Calculated properties

compound  symmetry  method  result
TaScSr₂O₆  C2/m, No. 12  DFT-r2SCAN  effective electron mass in the b direction 0.46 m_0; electron effective mass along the c axis 0.54 m_0; effective mass of electrons normal to the (100) plane 4.9 m_0
BiAc₂K₃S₆  C2/m, No. 12  r2SCAN+rVV10  electron effective mass perpendicular to the ab plane 0.62 m_0; me* along a 0.94 m_0; effective electron mass in the b direction 0.97 m_0
Cs5CuP2  P63/mmc  r2SCAN+rVV10  ab-plane effective electron mass 0.46 m_0; electron effective mass along the c axis 0.32 m_0
Fr2Ga2SeS3  P1  r2SCAN+rVV10  electron effective mass m* along a direction tilted 6° from the reciprocal axis a* 0.30 m_0; electron m* at 7° relative to [011] 0.41 m_0; electron m* at 5° relative to [011̄] 0.67 m_0
Nd₂Si₂O₇  P2₁/c, No. 14  DFT-r2SCAN  effective electron mass in the b direction 0.99 m_0; electron effective mass m* along a direction tilted 22° from the reciprocal axis a* 5.9 m_0; effective mass of electrons in the [101̄] direction 7.6 m_0
C₁₂H₉ClMnN₈  P1̄, No. 2  r2SCAN+rVV10  electron m* at 9° relative to [111̄] 3.8 m_0; effective mass of electrons at an angle of 25° to the crystallographic a axis 20 m_0
NaSbBr₂F₄  P4₂/m, No. 84  DFT-r2SCAN  ab-plane effective electron mass 0.64 m_0; electron effective mass along the c axis 2.1 m_0
PaNiCd₂O₆  C2/m, No. 12  r2SCAN+U  electron effective mass along the c axis 1.2 m_0; effective electron mass in the b direction 1.8 m_0; effective mass of electrons normal to the (100) plane 13 m_0